Simulation summary

We ran GFN1-xTB (tight binding) on Si7C3 [Cm, #8] and found that its unit cell volume is 302.8 Å³, its number of formula units Z is 2 and its volume per atom is 15.14 Å³. We ran PBEsol on HfTi2SiO8 [Pmmm, #47] and found that its unit cell volume is 124.1 Å³ and its number of atoms in the cell is 12. When Hf3GeO8 [C2/m] is calculated with MACE-MPA-0+D3(BJ) (machine-learned potential), the unit cell volume is 282.4 Å³, the number of formula units Z is 2 and the volume per atom is 11.77 Å³. We ran r²SCAN on La4NiTe4 [P-43m] and found that its unit cell volume is 281.2 Å³, its number of formula units Z is 1 and its volume per atom is 31.24 Å³. When YScAlN3 [Pmmm, #47] is calculated with PBE, the unit cell volume is 141.5 Å³ and the number of atoms in the cell is 12. We ran PET-OMAD-S (machine-learned potential) on SnGe [F-43m] and found that its unit cell volume is 228.1 Å³ and its number of atoms in the cell is 8. We ran PBEsol on antifluorite Li2Te and found that its unit cell volume is 267.6 Å³ and its number of formula units Z is 4. We ran r2SCAN+rVV10 on Sr6Bi2Te3 [C2/m, #12] and found that its unit cell volume is 927.7 Å³, its number of formula units Z is 2 and its volume per atom is 42.17 Å³. When Y4CNS2 [P2/m, #10] is calculated with PBEsol, the unit cell volume is 141.8 Å³ and the number of atoms in the cell is 8. When ZnNi3O4 [I4/mmm, #139] is calculated with HSE06, the unit cell volume is 148.2 Å³ and the number of formula units Z is 2. We ran MACE-MPA-0 (machine-learned potential) on Rb8Pt2AsP3 [Cm, #8] and found that its unit cell volume (28 atoms) is 1110 Å³. When ZrSiO4 [F-43m, #216] is calculated with PBE, the unit cell volume is 570.4 Å³ and the number of formula units Z is 4. When Ba2NbSnO6 [Fm-3m, #225] is calculated with PBEsol, the unit cell volume is 589.6 Å³ and the number of atoms in the cell is 40. When bcc Au is calculated with LAK, the unit cell volume (2 atoms) is 38.76 Å³. We ran LDA on ZrNbN2 [P-6m2, #187] and found that its unit cell volume is 43.42 Å³ and its number of formula units Z is 1. We ran r2SCANh on ZrOSe [P2_13, #198] and found that its unit cell volume (12 atoms) is 198.6 Å³ and its volume per atom is 16.55 Å³.